DFT results

Compound & Space group & Case & Method & Remark & Result \\
\hline
La$_{2}$IrGa$_{2}$ & C2/m, #12 & - & DFT (r2SCAN) & - & interband ε2 (0.5 eV) 80; interband ε2 (0.75 eV) 48; interband ε2 (1 eV) 31; interband ε2 (1.25 eV) 26; interband ε2 (1.5 eV) 21; interband ε2 (2 eV) 17 \\
monoclinic zirconium oxide & P2$_{1}$/c, #14 & complex of germanium replacing zirconium and lanthanum replacing zirconium & hybrid DFT (HSE06) & shallow levels aren't counted & highest stable charge 2 e; lowest stable charge -3 e \\
K2AcIrO6 & C2/m & - & hybrid DFT (HSE06) & - & calculated band gap 0.86 eV \\
CaCdCu$_{4}$O$_{6}$ & P2$_{1}$/m, #11 & - & DFT-PBEsol & - & volume 11.9 Å³ per atom \\
Fe$_{2}$NbGe & Fm$\bar{3}$m, #225 & - & DFT (r2SCAN) & - & interband ε2 (3 eV) 29; interband ε2 (5 eV) 13 \\
A15 Nb$_{3}$Au & - & - & vdW-DF3-opt2 & - & formation energy -0.11 eV per atom \\
Cs$_{3}$Lu$_{2}$Ge$_{3}$TaTeO$_{16}$ & Cm, #8 & (221) facet & DFT (r2SCAN) & may be polar & surface energy 0.74 J/m² \\
Y$_{2}$CuFeO$_{6}$ & P2$_{1}$/c, #14 & - & r2SCAN+U & - & energy above hull 8 meV/atom; density 5.93 g/cm³ \\
ordered W$_{0.5}$Mo$_{0.5}$Ni$_{3}$ & Pmm2, #25 & - & DFT (r2SCAN) & - & electrons per atom (filled shells, W 5d) 5.1; band centre from the Fermi level (filled shells, W 5d) -3.65 eV; electrons per atom (filled shells, Mo 4d) 5.4; band centre from the Fermi level (filled shells, Mo 4d) -3.43 eV; electrons per atom (filled shells, Ni 3d) 8.8; band centre from the Fermi level (filled shells, Ni 3d) -2.42 eV \\
TaZr$_{2}$Ge$_{6}$ & C222, #21 & - & hybrid DFT (HSE06) & - & density of states within about 0.2 eV of the Fermi level 0.254 states/eV per atom \\
La2Zn2O5 & Pnma & - & DFT (r2SCAN) & - & electron Frohlich coupling 1.97; electron polaron binding 117 meV; electron polaron mass 0.68 m_e; mean longitudinal polar phonon 58 meV \\
B3P2Sb & P-4m2 & - & hybrid DFT (HSE06) & - & calculated band gap 0.80 eV \\
ScNi$_{4}$Rh & F$\bar{4}$3m, #216 & - & DFT (r2SCAN) & - & colour CIELAB (L*) 82; colour CIELAB (a*) 0.00; colour CIELAB (b*) 0.00; colour CIELAB (C*) 0.00 \\
GdYPt$_{4}$Sn$_{2}$ & P$\bar{6}$m2, #187 & - & DFT (r2SCAN) & - & plasma frequency 4.41 eV; rms Fermi velocity 5.90 ×10⁵ m/s; resistivity times mean free path 16.0 ×10⁻¹⁶ Ω m²; lowest plasma frequency 2.93 eV; highest plasma frequency 4.99 eV; resistivity times mean free path along best axis 13.0 ×10⁻¹⁶ Ω m² \\
Cd$_{2}$Fe$_{3}$Ge & R$\bar{3}$m, #166 & - & WC & - & density of states within about 0.2 eV of the Fermi level 0.780 states/eV per atom; spin polarisation near the Fermi level -61.61 %; largest spin moment on one atom 2.122 μB \\
FeNi$_{4}$ & Immm, #71 & - & DFT (r2SCAN) & - & reflectance (450 nm) 66 %; reflectance (550 nm) 65 %; reflectance (633 nm) 66 %; reflectance (650 nm) 66 % \\
La2RhAgC & P4/mmm & - & DFT (r2SCAN) & - & nearest neighbours (Rh–C) 1.94 Å; nearest neighbours (La–C) 2.69 Å; nearest neighbours (La–Ag) 3.31 Å \\
InSn$_{3}$Se$_{6}$ & P2$_{1}$/m, #11 & - & r2SCAN+rVV10 & - & field gradient Vzz (In) -5.05 ×10²¹ V/m²; field gradient's asymmetry (In) 0.53; quadrupole coupling size (In) 94.2 MHz; highest NQR line (In) 15.3 MHz \\
NaLi$_{4}$Sc$_{6}$Cr$_{3}$O$_{6}$(CO$_{3}$)$_{10}$ & P$\bar{3}$, #147 & - & DFT (r2SCAN) & - & bulk modulus 70 GPa \\
NbV$_{3}$Ru$_{4}$ & P4/mmm, #123 & - & DFT (r2SCAN) & - & states at the Fermi level per eV per atom of its element (Nb 4d) 0.58; states at the Fermi level per eV per atom of its element (V 3d) 1.22; states at the Fermi level per eV per atom of its element (Ru 4d) 0.47 \\
ZnPt(NH$_{3}$)$_{4}$(C$_{2}$O$_{4}$)$_{2}$·4H$_{2}$O & Immm, #71 & - & r2SCAN+rVV10 & - & mean electron effective mass 23.00 electron masses \\
calcium phosphinate (Ca(H$_{2}$PO$_{2}$)$_{2}$) & C2/c, #15 & - & hybrid DFT (HSE06) & - & calculated least direct gap 7.18 eV; calculated band gap with spin-orbit coupling 7.13 eV \\
VRuB$_{3}$ & Cmcm, #63 & - & DFT (r2SCAN) & - & shear modulus 174 GPa; Young's modulus 438 GPa; Poisson ratio 0.26; density 7.13 g/cm³; hydrostatic bulk modulus 306 GPa; universal anisotropy index 0.25 \\
VW$_{2}$Mo & P4/mmm, #123 & - & DFT (r2SCAN) & - & field gradient Vzz (V) -0.23 ×10²¹ V/m²; field gradient's asymmetry (V) 0.00; quadrupole coupling size (V) 0.285 MHz; highest NQR line (V) 0.061 MHz; field gradient Vzz (W) -2.00 ×10²¹ V/m²; field gradient's asymmetry (W) 0.66 \\